Calculations on CaMg2VO4 in Cmmm with MS2 (remark: not the ground state; doubtful: it includes the strain energy of another functional's geometry) yield an energy relative to the composition-weighted average of Mg3VO4 and Ca3VO4 in their Cmmm forms of 66.59 meV/atom.